Simulation summary

- LuTaO4 [Cmc21]: hybrid DFT (HSE06) conventional cell volume (Z = 4) 315.1 Å³, volume per atom 13.13 Å³
- RbNaMg2As2 [P4mm, #99]: DFT (LDA) conventional cell volume (6 atoms) 149.9 Å³
- KNa2Bi [Fm-3m]: DFT (r2SCAN) cell volume V (Z = 4) 486.4 Å³, volume per atom 30.40 Å³
- cadmium selenide [Fm-3m, #225]: RPBE volume of the unit cell 199.2 Å³, number of formula units Z 4, volume per atom 24.90 Å³